We ran r²SCAN+U+rVV10 on CrFeO2F2 (space group Pmm2, #25) and found that its largest spin magnetic moment in an atom-centered sphere is 3.98 μ_B.
When TiLaSe3 (space group Pnma, #62) is calculated with r²SCAN, the largest spin magnetic moment in an atom-centered sphere is 0.78 μ_B and the altermagnetic stabilisation energy, min E_other − min EAM is -19 meV per magnetic atom.
We ran r²SCAN+U on FeOF (space group Pnma, #62) and found that its largest spin magnetic moment in an atom-centered sphere is 3.86 μ_B and its altermagnetic stabilisation energy, min E_other − min EAM is -8.9 meV per magnetic atom. When FeOF (P42/mnm) is measured, the ordered moment is 4.8 μB (for Fe, 4.2 K).
When Mn2Ti3NbP6O24 (space group R3, #146) is calculated with r²SCAN+U, the largest spin magnetic moment in an atom-centered sphere is 4.35 μ_B.
When MnLi5Br8 (space group Cmmm, #65) is calculated with r²SCAN+U, the largest spin magnetic moment in an atom-centered sphere is 4.04 μ_B.
When AgTlKBr6 (space group C2, #5) is calculated with r²SCAN+rVV10, the largest spin magnetic moment in an atom-centered sphere is 0.31 μ_B.
We ran r²SCAN on FeRhSe4 (space group P21/c) and found that its largest spin magnetic moment in an atom-centered sphere is 2.96 μ_B, its average spin splitting within 1 eV below the valence band maximum is 0.086 eV, its average spin splitting in the lowest 1 eV of unoccupied states is 0.073 eV, its largest transport spin polarization is 8 % and its altermagnetic stabilisation energy, min E_other − min EAM is 14 meV per magnetic atom.
We ran r²SCAN on AuNb2Ti5 (space group I4/mmm, #139) and found that its largest spin magnetic moment in an atom-centered sphere is 1.00 μ_B.
When MnSrBaTe3 (space group Cmcm, #63) is calculated with r²SCAN+rVV10, the largest spin magnetic moment in an atom-centered sphere is 4.31 μ_B.
We ran r²SCAN on Ru2FeSc3 (space group P4/mmm, #123) and found that its largest spin magnetic moment in an atom-centered sphere is 2.78 μ_B.
When CH6MnN10 (space group P2_1/c, #14) is calculated with r²SCAN+rVV10, the largest spin magnetic moment in an atom-centered sphere is 4.03 μ_B and the altermagnetic stabilisation energy, min E_other − min EAM is -48 meV per magnetic atom.
We ran r²SCAN on Zn3Cr (space group Cmcm, #63) and found that its largest spin magnetic moment in an atom-centered sphere is 3.45 μ_B.
We ran r²SCAN+rVV10 on NpO2F2 (space group R-3m, #166) and found that its largest spin magnetic moment in an atom-centered sphere is 0.75 μ_B.
When PuAu2Br6 (space group C2/c, #15) is calculated with r²SCAN+rVV10, the largest spin magnetic moment in an atom-centered sphere is 4.12 μ_B.
We ran r²SCAN on ZnCo5Sc2Si2 (space group P4/mbm, #127) and found that its largest spin magnetic moment in an atom-centered sphere is 1.04 μ_B, its average spin splitting within 1 eV below the valence band maximum is 0.037 eV, its average spin splitting in the lowest 1 eV of unoccupied states is 0.034 eV, its largest transport spin polarization is 35 % and its altermagnetic stabilisation energy, min E_other − min EAM is 2.5 meV per magnetic atom.
When IrF4 (space group P2_1/c, #14) is calculated with r²SCAN+rVV10, the largest spin magnetic moment in an atom-centered sphere is 0.44 μ_B and the altermagnetic stabilisation energy, min E_other − min EAM is -7.4 meV per magnetic atom.